Calculated properties

hybrid DFT (HSE06) run on strontium chromium manganese fluoride (SrCrMn2F8) [Cmmm] (remark: not the ground state) finished: unit cell volume (24 atoms) = 356.4 Å³
rVV10 run on thallium(I) fluoride [P4/nmm] finished: unit cell volume = 86.00 Å³, number of formula units Z = 2
PBE+D3(BJ) run on InGaPAs [R3m] finished: unit cell volume (hexagonal axes) = 296.7 Å³, number of formula units Z = 3
DFT-PBEsol run on CaPbHf2O6 [P4/mmm] finished: unit cell volume = 136.3 Å³, number of formula units Z = 1
SevenNet-0 (machine-learned potential) run on Ag9Cu intermetallic [P4/m] finished: unit cell volume = 174.9 Å³, number of formula units Z = 1
DFT (r2SCAN) run on Y8C5 [C2/m] finished: unit cell volume = 543.7 Å³, number of formula units Z = 2
TPSS run on AlBN2 [P-4m2] finished: unit cell volume = 64.88 Å³, number of formula units Z = 2
DFT (r2SCAN) run on NaKAuAs [Ama2] finished: unit cell volume (16 atoms) = 422.1 Å³
DFT-PBEsol run on TaVSi2AsP [P4mm] finished: unit cell volume (6 atoms) = 86.54 Å³
MS0 run on LaCaAuAg intermetallic [F-43m] finished: unit cell volume = 406.4 Å³, number of formula units Z = 4
MACE-MPA-0 (machine-learned potential) run on barium palladium oxide (Ba2PdO3) [Immm] finished: unit cell volume = 218.0 Å³, number of atoms in the cell = 12
DFT (r2SCAN) run on cesium sodium iridium chloride (Cs2NaIrCl6) [Fm-3m] finished: unit cell volume = 1097 Å³, number of formula units Z = 4
SevenNet-0+D3(BJ) (machine-learned potential) run on cubic NaTaO3 [Pm-3m] finished: unit cell volume (5 atoms) = 62.30 Å³
DFT-PBEsol run on wurtzite mercuric selenide [P63mc] finished: unit cell volume (Z = 2) = 116.2 Å³
DFT (r2SCAN) run on CaLa2Ni4Al2 intermetallic [C2/m] finished: unit cell volume (Z = 2) = 352.3 Å³
DFT (r2SCAN) run on B20 cobalt monosilicide finished: unit cell volume = 85.02 Å³, number of formula units Z = 4